compound  space group  theory  calculated least direct gap with spin-orbit coupling [eV]
Na3Bi2ScS6  C2/m  r2SCAN  1.88
RaAg₂GeS₄  I4̄2m  r2SCAN  1.71
Cs₂UF₈  Imm2  r2SCAN  2.74
Rb₂Pb₂Te₂S  C2/m  r²SCAN+rVV10  0.95
NaRa₄B₃N₆  Im3̄m  r2SCAN  2.86
Tl₄Sb₂O₅  Cm  r2SCAN  2.26
Na₂HgCdF₆  P2₁/c  r2SCAN  2.49
K₂AgPaSe₄  P2/m  r²SCAN+rVV10  0.55
AuGaI₂Br₂  P1  r²SCAN+rVV10  2.65
Cs₂Rb₂OI₂  I4/mmm  r²SCAN+rVV10  1.55
Rb₂SiTe₃  C2/m  r²SCAN+rVV10  1.16
Zr₂RuPdBi₂  I4̄2d  r2SCAN  1.01
HfSnF₆  Fm3̄m  r2SCAN  4.81
CsAgBi₂O₄  C2/m  r²SCAN+rVV10  2.16
CsTl₂CdCl₅  I4/mcm  r²SCAN+rVV10  3.05
Rb₂CaCd₂Te₄  C2/m  r²SCAN+rVV10  1.62